Calculated properties

At the DFT (r2SCAN) level, MgCuF5 in P2_1/c shows a total spin moment per formula unit of 0.00 μB.

At the DFT (r2SCAN) level, LiSi2N3 in P61 shows a total spin moment per formula unit of 0.00 μB.

According to r2SCAN+rVV10, Pr2Sn2O7 in Fd-3m (remark: 4f moments left out) has a total spin moment per formula unit of 0.00 μB.

At the DFT (r2SCAN) level, SnIn4S4 in Pa-3 shows a total spin moment per formula unit of 0.00 μB.

At the DFT (r2SCAN) level, ReMgCa2N4 in Pmn2_1 shows a total spin moment per formula unit of 0.00 μB.

According to DFT (r2SCAN), Ti3Co2BeO in Fd-3m (remark: the magnetic order is undecided) has a total spin moment per formula unit of 0.00 μB.

According to hybrid DFT (HSE06), CuAu3Fe in C2/c (remark: another spin order may be lower) has a total spin moment per formula unit of 3.45 μB.

At the r2SCAN+U level, Li4NiRuO6 in C2 shows a total spin moment per formula unit of 0.00 μB.

At the DFT (r2SCAN) level, NdCrO3 in Pnma (remark: 4f moments left out) shows a total spin moment per formula unit of 0.00 μB.

According to DFT (r2SCAN), Mo6Y35LaO72 in P1 has a total spin moment per formula unit of 0.00 μB.

According to r2SCAN+rVV10, Zr10Sc3YO26 in P-1 has a total spin moment per formula unit of 0.00 μB.

At the HISS level, CoS in P4/nmm (remark: other calculations of this phase find no net moment) shows a total spin moment per formula unit of 0.70 μB.